Computed values

hexagonal dihafnium selenide (space group P63/mmc) | r2SCAN | D(E) averaged from about 0.2 eV below to about 0.2 eV above EF: 0.355 states/eV per atom | free-carrier plasma energy averaged over all directions: 2.228 eV | ab-plane unscreened plasma frequency: 2.511 eV | c-axis Drude plasma frequency: 1.512 eV | ρ0λ averaged over transport directions: 33.96 10⁻¹⁶ Ω m² | product of resistivity and electron mean free path in the ab plane: 28.27 10⁻¹⁶ Ω m²
tetragonal Al4Ga2PdLa (space group P4/mmm) | HSE06 | D(E) averaged from about 0.2 eV below to about 0.2 eV above EF: 0.180 states/eV per atom | GH: 52.07 GPa | Young's modulus (Voigt–Reuss–Hill average): 131.9 GPa | C11: 171.3 GPa | C12: 33.91 GPa | C13: 71.98 GPa
HfPt2Ag (space group I4/mmm) | AM05 | D(E) averaged from about 0.2 eV below to about 0.2 eV above EF: 0.331 states/eV per atom | Fermi-surface average of vF: 6.210 10⁵ m/s
NdTlSe2 (space group R-3m) | PBEsol+SOC (remark: not the ground state) | D(E) averaged from about 0.2 eV below to about 0.2 eV above EF: 1.421 states/eV per atom | largest local spin magnetic moment μ_spin: 2.910 μ_B | maximum absolute site-resolved orbital moment m_orb: 2.069 μ_B
tetragonal FeCaPN (space group P4/nmm) | PBEsol | D(E) averaged from about 0.2 eV below to about 0.2 eV above EF: 0.335 states/eV per atom | GH: 83.12 GPa | Young's modulus (Voigt–Reuss–Hill average): 209.3 GPa | C11: 221.8 GPa | C12: 106.0 GPa | C13: 91.04 GPa
orthorhombic W2TiZrN2 (space group Amm2) | PBEsol | D(E) averaged from about 0.2 eV below to about 0.2 eV above EF: 0.665 states/eV per atom | free-carrier plasma energy averaged over all directions: 4.154 eV | ρ0λ averaged over transport directions: 11.33 10⁻¹⁶ Ω m²
trigonal CuZr2AsP (space group P3m1), at 2.5 GPa | r2SCAN | D(E) averaged from about 0.2 eV below to about 0.2 eV above EF: 0.455 states/eV per atom
tetragonal Co4Y2Si3P (space group P4mm), spins alternating (001) planes | PBEsol | D(E) averaged from about 0.2 eV below to about 0.2 eV above EF: 0.626 states/eV per atom | degree of spin polarisation around EF: 15.68 % | largest local spin magnetic moment μ_spin: 0.319 μ_B | energy difference ΔE relative to the calculation started from ferromagnetic (FM) order: 0.00 meV per Co atom
orthorhombic CrTa5(100) slab (space group Cmmm), 9.2 Å film | HSE06 | D(E) averaged from about 0.2 eV below to about 0.2 eV above EF: 0.852 states/eV per atom
tetragonal barium peroxide (space group I41/amd) | LDA (remark: doubtful: a missing or small moment may come from starting with too little spin, or none) | D(E) averaged from about 0.2 eV below to about 0.2 eV above EF: 1.206 states/eV per atom | relative total energy (I4/mmm phase taken as zero): 1070 meV atom⁻¹
orthorhombic AlTa5 (space group Cmmm) | LDA | D(E) averaged from about 0.2 eV below to about 0.2 eV above EF: 0.956 states/eV per atom
monoclinic Zn4AuCdCa2 (space group Pm) | PBEsol (remark: doubtful: it relaxed to a cell whose proportions differ from the given one's by over 8%) | D(E) averaged from about 0.2 eV below to about 0.2 eV above EF: 0.516 states/eV per atom